Q: What does r²SCAN+rVV10 give for monoclinic Pd₅As₃ (P2₁/m)?
A: The unit cell volume (Z = 6) is 768.0 Å³.

Task: estimate the DFT (PBEsol) result for cubic Ni₂VSi (Fm3̄m).
Answer: volume of the unit cell (Z = 4) 180.4 Å³ and volume per atom 11.28 Å³

Task: estimate the DFT-LDA result for orthorhombic SnRh₅ (Cmmm).
Answer: conventional cell volume 169.7 Å³ and number of formula units Z 2

Q: What does DFT (r2SCAN) give for hexagonal Mo₂V₄N₇ (P6₃mc)?
A: The volume of the unit cell is 234.8 Å³ and the number of formula units Z is 2.